When Ti5Nb3 [Pmm2, no. 25] is calculated with r²SCAN, the energy above hull (E_hull) is 54 meV atom⁻¹, the atomization energy per atom is 5.29 eV per atom, the DOS at E_F is 1.14 per eV per atom, the unrenormalized Sommerfeld coefficient γ_0 is 21.44 mJ/(mol K²) and the density ρ is 6.08 g/cm^3.
When TmPt2B [P6222, no. 180] is calculated with r²SCAN (remark: 4f levels left out), the energy above hull (E_hull) is 0.0 meV atom⁻¹, the DOS at E_F is 0.19 per eV per atom, the unrenormalized Sommerfeld coefficient γ_0 is 1.80 mJ/(mol K²), the density ρ is 14.91 g/cm^3 and the ΔH_f (incl. SOC) is -1.094 eV per atom.
We ran r²SCAN on Y3Mg2Au4 [Amm2, no. 38] and found that its energy above hull (E_hull) is 6 meV atom⁻¹, its atomization energy per atom is 4.09 eV per atom, its DOS at E_F is 0.65 per eV per atom, its unrenormalized Sommerfeld coefficient γ_0 is 13.77 mJ/(mol K²), its density ρ is 9.22 g/cm^3 and its ΔH_f (incl. SOC) is -0.848 eV per atom.
When Mg8PdIn2 [I4/mmm, no. 139] is calculated with r²SCAN, the energy above hull (E_hull) is 4 meV atom⁻¹, the atomization energy per atom is 2.28 eV per atom, the DOS at E_F is 0.31 per eV per atom, the unrenormalized Sommerfeld coefficient γ_0 is 7.9 mJ/(mol K²) and the density ρ is 3.72 g/cm^3.
We ran r2SCAN+rVV10 on SrLa2P [R-3m, no. 166] and found that its energy above hull (E_hull) is 70 meV atom⁻¹, its atomization energy per atom is 4.33 eV per atom, its DOS at E_F is 1.18 per eV per atom, its unrenormalized Sommerfeld coefficient γ_0 is 11.12 mJ/(mol K²) and its density ρ is 4.16 g/cm^3.
When CuSbOTe [Pbcm] is calculated with r²SCAN, the energy above hull (E_hull) is 112 meV atom⁻¹, the atomization energy per atom is 3.42 eV per atom, the DOS at E_F is 0.04 per eV per atom, the unrenormalized Sommerfeld coefficient γ_0 is 0.36 mJ/(mol K²), the density ρ is 6.85 g/cm^3 and the ΔH_f (incl. SOC) is -0.516 eV per atom.
When Sb3Se4 [R-3m, no. 166] is calculated with r2SCAN+rVV10, the energy above hull (E_hull) is 103 meV atom⁻¹, the atomization energy per atom is 2.91 eV per atom, the DOS at E_F is 0.42 per eV per atom, the unrenormalized Sommerfeld coefficient γ_0 is 6.93 mJ/(mol K²), the density ρ is 5.97 g/cm^3 and the ΔH_f (incl. SOC) is -0.169 eV per atom.
We ran r²SCAN on BaMg6Tl2 [P4/mmm] and found that its energy above hull (E_hull) is 11 meV atom⁻¹, its atomization energy per atom is 2.01 eV per atom, its DOS at E_F is 0.40 per eV per atom, its unrenormalized Sommerfeld coefficient γ_0 is 8.37 mJ/(mol K²), its density ρ is 4.74 g/cm^3 and its ΔH_f (incl. SOC) is -0.215 eV per atom.